Simulation summary

DFT-r2SCAN predicts that CeMn2Al10 [Cmcm] has an average volume of cerium atoms by Bader partitioning of 20.8 Å3, an average volume of manganese atoms by Bader partitioning of 20.7 Å3 and an average volume of aluminum atoms by Bader partitioning of 14.9 Å3.